Simulation summary

Task: estimate the r2SCAN result for MnLi3N2 (space group Cmcm, no. 63).
Answer: E_hull 87 meV atom⁻¹, E_coh 3.48 eV atom⁻¹, N(EF) 0.23 per eV per atom, band-structure Sommerfeld coefficient γ_band 3.24 mJ/(mol K²) and calculated density 2.70 g/cc
Measurements on MnLi3N2 (cubic, CaF2-type superstructure) find a density of 3.07 g/cm³ (X-ray diffraction).

Q: What does PET-MAD, harmonic, at constant volume, on a structure that the potential relaxed and DFT didn't give for GaB (space group Im-3)?
A: The harmonic heat capacity at 298 K by a learned potential is 35.0 J/(mol K).

Task: estimate the r2SCAN+rVV10 result for Ba4SbIBr2 (space group P2/m).
Answer: E_hull 29 meV atom⁻¹, E_coh 3.79 eV atom⁻¹, N(EF) 0.45 per eV per atom, band-structure Sommerfeld coefficient γ_band 8.56 mJ/(mol K²), calculated density 5.06 g/cc and E_form (SOC) -1.767 eV atom⁻¹

Task: estimate the PBEsol+DMFT result for GeV2C2Sn (space group P3m1, no. 156) (lattice parameters set to GeSi2C2Sn values).
Answer: γ 13.830 mJ/(mol K²)

Q: What does r2SCAN give for Fe2TiHf (space group Cmcm, no. 63)?
A: The E_hull is 71 meV atom⁻¹, the E_coh is 5.23 eV atom⁻¹, the N(EF) is 0.18 per eV per atom, the band-structure Sommerfeld coefficient γ_band is 1.72 mJ/(mol K²), the calculated density is 10.03 g/cc and the E_form (SOC) is -0.147 eV atom⁻¹.

Q: What does PBEsol+DMFT give for Ga3Al3Co2Ti4 (space group I4/mmm, no. 139)?
A: The γ is 36.60 mJ/(mol K²).

Task: estimate the r2SCAN result for Ga4Ir4Sr3 (space group I-43m, no. 217).
Answer: Cv(50 K) 111 J/(mol K), Cv(100 K) 201 J/(mol K), Cv(200 K) 252 J/(mol K), Cv(298 K) 264 J/(mol K), Cv(600 K) 272 J/(mol K) and Cv(1000 K) 274 J/(mol K)

Task: estimate the r2SCAN result for K2RhOs3O12 (space group R-3m).
Answer: E_hull 52 meV atom⁻¹, E_coh 4.90 eV atom⁻¹, N(EF) 0.36 per eV per atom, band-structure Sommerfeld coefficient γ_band 15.1 mJ/(mol K²), calculated density 6.12 g/cc and E_form (SOC) -1.264 eV atom⁻¹

Q: What does harmonic phonons (r2SCAN+U, with PBEsol+U's Born charges) give for HfMnO3 (space group R3c, no. 161)?
A: The r2SCAN+U top-to-bottom frequency ratio of the first phonon gap (1 if gapless) is 1.05, the r2SCAN+U ZPE is 59.8 meV atom⁻¹, the phonon entropy at 298 K calculated with r²SCAN+U is 106.5 J/(mol K) and the phonon heat capacity at 298 K in the harmonic approximation (r2SCAN+U) is 100.0 J/(mol K).

Task: estimate the r2SCAN result for AlHf4Ge7 (space group I-4m2, no. 119).
Answer: E_hull 0.0 meV atom⁻¹, E_coh 5.19 eV atom⁻¹, N(EF) 0.20 per eV per atom, band-structure Sommerfeld coefficient γ_band 5.6 mJ/(mol K²), calculated density 9.79 g/cc and E_form (SOC) -0.503 eV atom⁻¹

Task: estimate the PBEsol+DMFT result for MoBr4 (space group C2/m, no. 12) (-0.8% uniaxial deformation along [001]).
Answer: γ 24.295 mJ/(mol K²)

Q: What does r2SCAN give for LaRu2Ga2C (space group P4/mmm)?
A: The E_hull is 0.0 meV atom⁻¹, the E_coh is 5.45 eV atom⁻¹, the N(EF) is 0.63 per eV per atom, the band-structure Sommerfeld coefficient γ_band is 8.94 mJ/(mol K²) and the calculated density is 8.48 g/cc.

Task: estimate the r2SCAN result for SnZnY2Ge (space group Pmmn, no. 59).
Answer: E_hull 64 meV atom⁻¹, E_coh 4.11 eV atom⁻¹, N(EF) 0.24 per eV per atom, band-structure Sommerfeld coefficient γ_band 2.85 mJ/(mol K²), calculated density 5.92 g/cc and E_form (SOC) -0.744 eV atom⁻¹

Q: What does r2SCAN give for SnCuPt2 (space group I4/mmm, no. 139)?
A: The E_hull is 43 meV atom⁻¹, the E_coh is 4.99 eV atom⁻¹, the N(EF) is 0.25 per eV per atom, the band-structure Sommerfeld coefficient γ_band is 2.40 mJ/(mol K²), the calculated density is 15.33 g/cc and the E_form (SOC) is -0.325 eV atom⁻¹.

Task: estimate the r2SCAN result for chalcocyanite (CuSO4).
Answer: Cv(50 K) 17.4 J/(mol K), Cv(100 K) 43.8 J/(mol K), Cv(200 K) 76.8 J/(mol K), Cv(298 K) 97.8 J/(mol K), Cv(600 K) 129.0 J/(mol K) and Cv(1000 K) 141.0 J/(mol K)
Experiment gives it a heat capacity of 100 J/(mol K) (291 K).

Q: What does r2SCAN give for In2CuLa8 (space group C2/m, no. 12)?
A: The E_hull is 20 meV atom⁻¹, the E_coh is 3.95 eV atom⁻¹, the N(EF) is 0.79 per eV per atom, the band-structure Sommerfeld coefficient γ_band is 20.5 mJ/(mol K²) and the calculated density is 6.66 g/cc.

Q: What does PBEsol+DMFT give for Ca3NbO4 (space group P2/c) (on the lattice of Ca3VO4)?
A: The γ is 6.440 mJ/(mol K²).

Q: What does r2SCAN give for Ga2AuRh4Cr (space group P4/mmm, no. 123)?
A: The E_hull is 57 meV atom⁻¹, the E_coh is 4.68 eV atom⁻¹, the N(EF) is 0.36 per eV per atom, the band-structure Sommerfeld coefficient γ_band is 6.80 mJ/(mol K²), the calculated density is 11.78 g/cc and the E_form (SOC) is -0.395 eV atom⁻¹.

Q: What does PBEsol+DMFT give for hexagonal TiB2 (-2.25% uniaxial deformation along [11-20])?
A: The γ is 1.035 mJ/(mol K²).
Experiment gives unstrained TiB2 (P6/mmm) a Sommerfeld coefficient of 1.08 mJ/(mol K²).

Q: What does r2SCAN with the coupling to phonons give for AlB2-type MgB2?
A: The electronic specific heat coefficient γ calculated with r2SCAN is 2.56 mJ/(mol K²).
In the lab, it shows a Sommerfeld coefficient of 2.529 mJ/(mol K²) (polycrystal, specific heat).

Q: What does PBEsol+DMFT give for AlNb2 (space group I4/mmm, no. 139)?
A: The γ is 9.822 mJ/(mol K²).

Q: What does PBEsol+DMFT give for Pt2IrCo3Ti2 (space group C2/m, no. 12)?
A: The γ is 26.864 mJ/(mol K²).

Task: estimate the r2SCAN+rVV10 result for cubic SnCs2Br6.
Answer: entropy of lattice vibrations at 50 K 101.7 J/(mol K), entropy of lattice vibrations at 100 K 214.2 J/(mol K), entropy of lattice vibrations at 200 K 355.5 J/(mol K), entropy of lattice vibrations at 298 K 441.9 J/(mol K), entropy of lattice vibrations at 600 K 596.7 J/(mol K) and entropy of lattice vibrations at 1000 K 711.0 J/(mol K)

Task: estimate the r2SCAN result for Al2Ag2MgLa (space group P-3m1, no. 164).
Answer: E_hull 69 meV atom⁻¹, E_coh 3.41 eV atom⁻¹, N(EF) 0.57 per eV per atom, band-structure Sommerfeld coefficient γ_band 8.10 mJ/(mol K²) and calculated density 5.55 g/cc

Task: estimate the r2SCAN result for LaCa (space group Pmmn, no. 59).
Answer: E_hull 28 meV atom⁻¹, E_coh 2.98 eV atom⁻¹, N(EF) 0.84 per eV per atom, band-structure Sommerfeld coefficient γ_band 3.94 mJ/(mol K²) and calculated density 3.70 g/cc

Q: What does r2SCAN+U give for NiTi2O5 (space group C2/c)?
A: The Cv(50 K) is 12.0 J/(mol K), the Cv(100 K) is 48.8 J/(mol K), the Cv(200 K) is 113.6 J/(mol K), the Cv(298 K) is 148.0 J/(mol K), the Cv(600 K) is 184.0 J/(mol K) and the Cv(1000 K) is 193.6 J/(mol K).

Q: What does PBEsol+DMFT give for RhNaCl6 (space group R-3, no. 148)?
A: The γ is 20.584 mJ/(mol K²).

Task: estimate the r2SCAN result for Pd6ZrHf (space group P63/mmc, no. 194).
Answer: E_hull 0.0 meV atom⁻¹, E_coh 5.45 eV atom⁻¹, N(EF) 0.17 per eV per atom, band-structure Sommerfeld coefficient γ_band 3.28 mJ/(mol K²), calculated density 11.87 g/cc and E_form (SOC) -0.864 eV atom⁻¹

Task: estimate the PBEsol result for WN (space group Pnma, no. 62).
Answer: lowest ω_opt(Γ) (< 0 if imaginary) 33.68 cm-1, average linear CTE at room temperature 5.294 ppm/K, Grüneisen γ(300 K) 1.915, isobaric heat capacity Cp at room temperature 39.50 J/(mol K) and absolute entropy at 298.15 K 41.80 J/(mol K)

Q: What does r2SCAN give for C14 Mg2Tm?
A: The E_hull is 0.0 meV atom⁻¹, the N(EF) is 0.81 per eV per atom, the band-structure Sommerfeld coefficient γ_band is 5.73 mJ/(mol K²) and the calculated density is 4.79 g/cc.

Q: What does r2SCAN+U give for Cr2O3 (space group R-3c)?
A: The Cv(50 K) is 4.0 J/(mol K), the Cv(100 K) is 21.5 J/(mol K), the Cv(200 K) is 62.5 J/(mol K), the Cv(298 K) is 87.5 J/(mol K), the Cv(600 K) is 113.5 J/(mol K) and the Cv(1000 K) is 120.5 J/(mol K).
Measurements on it find a heat capacity of 120.4 J/(mol K) (trigonal, 298 K).

Q: What does r2SCAN, quasi-harmonic to first order, at constant pressure, with the electrons' part, if any give for TiPtO4 (space group I41md, no. 109)?
A: The heat capacity at constant pressure at room temperature (r2SCAN) is 109.8 J/(mol K).